DFT results

Q: What does r²SCAN give for La<sub>2</sub>O<sub>3</sub>-TiO<sub>2</sub> glass (molar ratio 61.3:38.7) (remark: a learned potential made the glass)?
A: The static dielectric constant ε<sub>0</sub> is 23.268.

Q: What does HSE12s give for Hg4Se2STe [Amm2]?
A: The average volume per atom is 29.9 A^3/atom.

Q: What does r2SCAN with HSE06 band edges give for the Er<sub>K</sub> defect in KErO<sub>2</sub> [R-3m] (remark: further charges may be stable)?
A: The number of unpaired electrons outside 4f shells in charge state +2 is 0.00 and the number of unpaired electrons outside 4f shells in charge state +1 is 1.

Q: What does r²SCAN give for ZnSn2 [Fm-3m]?
A: The position of the reflectivity dip is 400 nm and the reflectivity at the dip is 48 %.

Task: estimate the HSE result for SrCa<sub>2</sub>AsN [P4/mmm].
Answer: computed E<sub>g</sub> 1.05 eV

Task: estimate the r²SCAN result for Ca<sub>3</sub>LaIn<sub>4</sub> [R-3m].
Answer: average Bader volume of Ca 15.7 Å3, average Bader volume of La 26.3 Å3 and average Bader volume of In 39.9 Å3

Q: What does r²SCAN give for LaCrOS<sub>2</sub> [Pnma]?
A: The rms vibrational amplitude of lanthanum along a single axis at T = 298 K is 0.074 Å, the rms vibrational amplitude of chromium along a single axis at T = 298 K is 0.070 Å, the rms vibrational amplitude of oxygen along a single axis at T = 298 K is 0.079 Å and the rms vibrational amplitude of sulfur along a single axis at T = 298 K is 0.079 Å.

Q: What does r2SCAN+rVV10 give for Bi3InS6 [P21/m]?
A: The mean Bader effective charge Q<sub>B</sub> of Bi is 1.33 e, the mean Bader effective charge Q<sub>B</sub> of In is 1.42 e and the mean Bader effective charge Q<sub>B</sub> of S is -0.90 e.

Task: estimate the HSE result for FePSe [P21/c].
Answer: computed minimum direct energy gap 2.16 eV and computed band gap including spin-orbit coupling 2.08 eV

Task: estimate the r²SCAN result for Cu2Sb-type MnAlGe.
Answer: vibrational Helmholtz energy A<sub>vib</sub> at 50 K 40 meV/atom, vibrational Helmholtz energy A<sub>vib</sub> at 100 K 38 meV/atom, vibrational Helmholtz energy A<sub>vib</sub> at 200 K 25 meV/atom, vibrational Helmholtz energy A<sub>vib</sub> at 298 K 2 meV/atom, vibrational Helmholtz energy A<sub>vib</sub> at 600 K -110 meV/atom and vibrational Helmholtz energy A<sub>vib</sub> at 1000 K -318 meV/atom

Task: estimate the r²SCAN result for Li<sub>8</sub>SiO<sub>6</sub> [P6<sub>3</sub>cm].
Answer: energy above the hull (EAH) 0.0 meV/atom, cohesive energy 4.62 eV/atom and volumetric mass density 2.24 g cm⁻³

Q: What does r²SCAN give for Pt<sub>8</sub>Cu<sub>2</sub>Al [C2/m]?
A: The DOS at the Fermi level (SOC included) is 0.72 per eV per atom and the atomization energy per atom with SOC is 5.08 eV/atom.

Task: estimate the r2SCAN+rVV10 and r2SCAN result for In(TeO<sub>3</sub>)Br [P2<sub>1</sub>/c].
Answer: frequency ω of the strongest infrared-active mode 655 cm-1, IR intensity of the most intense mode 734 km/mol, sum of IR intensities 3940 km/mol and wavenumber of the highest-lying longitudinal polar phonon 796 cm-1

Q: What does r2SCAN+U give for ferrobustamite (Ca<sub>5</sub>FeSi<sub>6</sub>O<sub>18</sub>)?
A: The stiffness matrix element C<sub>11</sub> is 228 GPa, the stiffness matrix element C<sub>12</sub> is 76.6 GPa, the stiffness matrix element C<sub>13</sub> is 54.7 GPa, the stiffness matrix element C<sub>22</sub> is 172 GPa, the stiffness matrix element C<sub>23</sub> is 59.6 GPa and the stiffness matrix element C<sub>33</sub> is 180 GPa.

Task: estimate the r²SCAN result for the AlN(000-1)–PdIn interface.
Answer: interface energy 2.07 J m-2

Q: What does HSE give for Mg<sub>3</sub>Cd<sub>3</sub>S<sub>4</sub>Se<sub>2</sub> [P3m1] (+1.5% biaxial strain in the (0001) plane)?
A: The lattice parameter a is 4.221 Å, the cell length c is 19.95 Å, the volumetric mass density is 3.756 g cm⁻³, the mean nearest-neighbor separation is 2.536 Å, the minimum first-shell distance around Mg is 2.455 Å and the largest Mg–ligand distance in the first coordination shell is 2.588 Å.

Task: estimate the r2SCAN shifted to the HSE06 gap result for (VO)2(SeO3)3 [P21/c].
Answer: index of refraction for 589 nm light polarized perpendicular to the bc-plane 2.14, index of refraction along c at a wavelength of 589 nm 2.18 and refractive index at 589 nm for light polarized along b 2.21

Q: What does HSE give for K2NiPuO6 [I4/mmm]?
A: The maximum absolute site-projected moment within Pu spheres is 1.33 Bohr magnetons, the maximum absolute site-projected moment within Ni spheres is 0.99 Bohr magnetons and the maximum absolute site-projected moment within O spheres is 0.12 Bohr magnetons.

Task: estimate the r2SCAN+rVV10 with HSE06 band edges result for tetragonal GeO<sub>2</sub>(100) contacted by face-centered cubic Ag(100) (remark: this method failed a lab check: a barrier's change between two metals on one substrate).
Answer: Schottky barrier height for electrons -0.37 eV and Schottky barrier height for holes 4.12 eV

Task: estimate the r2SCAN+rVV10 result for BaLaAgTe<sub>2</sub>Se [Cmcm] (at 300 K).
Answer: median free path ℓ of the phonons that carry heat 30 nm, median v<sub>g</sub> (heat carriers) 1.7 km s⁻¹ and median relaxation time τ of the heat carriers 16 ps

Task: estimate the r2SCAN+rVV10 result for La2SbO5 [P21/c] (no spin).
Answer: formation energy -2.97 eV/atom

Q: What does r2SCAN+U give for Sr<sub>3</sub>CoRuO<sub>6</sub> [C2/c]?
A: The average second-order on-site IFC of Sr atoms is 125 N/m, the average second-order on-site IFC of Co atoms is 132 N/m, the average second-order on-site IFC of Ru atoms is 531 N/m and the average second-order on-site IFC of O atoms is 159 N/m.

Q: What does r2SCAN+rVV10 give for Ba<sub>2</sub>GeN [Pnma]?
A: The stiffness matrix element C<sub>44</sub> is 20.6 GPa, the stiffness matrix element C<sub>55</sub> is 26.7 GPa and the stiffness matrix element C<sub>66</sub> is 15.8 GPa.

Task: estimate the SG4 result for In<sub>8</sub>O<sub>8</sub>Te<sub>3</sub>S [P4/mmm].
Answer: mean density of states in a window of roughly ±0.4 eV centred on E<sub>F</sub> 0.225 states/eV per atom